- Mg2Pt3Ge2 (space group R3m): r²SCAN ΔEf -0.60 eV atom⁻¹
- Ag2Cr3TaS8 (space group R-3m): r²SCAN (remark: has imaginary modes) most imaginary phonon frequency -19 cm^-1
- LaBi3V4O16 (space group C222): HSE theoretical electronic band gap 4.00 eV
- MgGa2O4 (space group R3m): r²SCAN average partial charge on magnesium by Bader partitioning 1.75 e, average partial charge on gallium by Bader partitioning 1.97 e, average partial charge on oxygen by Bader partitioning -1.42 e
- a-Hf0.3333O0.6667, oxygen vacancy: HSE (remark: this method missed its lab check; a learned potential made the glass; only 6 of 12 sites gave a value) SD of vertical charge transition level from E_VBM across defect sites (q: -1 → -2) 0.20 eV
- Ba3La (space group P-6m2): r²SCAN occupation n_5p per Ba atom 6.0, EF-referenced center of mass of the occupied Ba 5p partial DOS -14.54 eV, occupation n_5d per La atom 2.4, EF-referenced center of mass of the occupied La 5d partial DOS -0.83 eV, occupation n_4f per La atom 0.1, EF-referenced center of mass of the occupied La 4f partial DOS -0.57 eV
- TiAuGa2 (space group P4/mmm): r²SCAN modulus of rigidity 51.0 GPa, modulus of elasticity 136 GPa, ν 0.33, ρ 10 g/cm³, modulus of hydrostatic compression 131 GPa, elastic anisotropy index Aᵁ 0.18
- BaRhIn (space group C2/m): r²SCAN main component Vzz of the EFG tensor at Ba -5.28 ×10²¹ V/m², ηQ(Ba) 0.02, modulus of the barium nuclear quadrupole coupling e²Qq/h 30.1 MHz, max. NQR freq. (Ba) 15.1 MHz, main component Vzz of the EFG tensor at Rh 7.66 ×10²¹ V/m², ηQ(Rh) 0.06
- Bi2Ge2O7 (space group C2/m): r²SCAN shifted to the HSE06 gap refractive index at 589 nm nearly normal to the ab plane 2.06, RI at 589 nm (along b) 2.10, refractive index at 589 nm for light polarized at 3° to a 2.17
- CuSiO3 (space group Pbcn): r²SCAN+U ΔEf -2.15 eV atom⁻¹
- C11H14ClNO2 (space group P21): r²SCAN+rVV10 ratio of bulk modulus to shear modulus 1.82, longitudinal acoustic velocity 3.85 km/s, transverse speed of sound 2.17 km/s, Debye velocity 2.41 km/s, Debye characteristic temperature 343 K, κ_min 1.0 W/m·K
- Ag2SiO3 (space group P212121): r²SCAN theoretical Eg (direct) 1.01 eV